{"formula": "platinum nickel silicide (PtNiSi)", "sg": "P4/nmm", "xc": "HSE06 hybrid DFT", "formation energy [eV atom⁻¹]": -0.77}
{"formula": "Mg2 Se1 Te1", "sg": "R3m", "xc": "r2SCAN+rVV10", "formation energy [eV atom⁻¹]": -1.21}